Simulation summary

1. Hf5N4 (I4/m): DFT (r2SCAN) width of the hyperbolic frequency range 0.00 eV, average interband ε₂ between 800 and 2500 nm 39
2. Zr3RhZn2 (P4/mmm): DFT (r2SCAN) calculated band gap 0.00 eV